DFT results

Q: What does PET-OMAD-S (machine-learned potential) give for Ba₁₀SbP₇ in C2, #5?
A: The volume of the unit cell (36 atoms) is 1172 Å³ and the volume per atom is 32.57 Å³.